DFT results

formula	space group	case	method	result
C15H14BrNO2	P-1	-	r²SCAN+rVV10	N 2p orbital occupancy per atom 3.7; DOS-weighted average of E − E_VBM over occupied N 2p states -6.14 eV; Br 4p orbital occupancy per atom 5.0; DOS-weighted average of E − E_VBM over occupied Br 4p states -2.82 eV
rock-salt ZrC	Fm-3m	(100) surface	r2SCAN	H adsorption energy (r2SCAN) -0.62 eV; adsorption energy of OH calculated with the r²SCAN functional -0.103 eV; E_ads(H) − E_ads(OH) (r²SCAN) -0.52 eV